[the study of adsorption in HSE06 (starting from r2SCAN's structures)] Nb5Sb4 (I4/m), (110) surface: hydrogen adsorption energy calculated with the HSE06 hybrid functional = 0.07 eV, sulfur adsorption energy calculated with the HSE06 hybrid functional = -0.88 eV, HSE06 adsorption energy difference ΔE_H* − ΔE_S* = 0.95 eV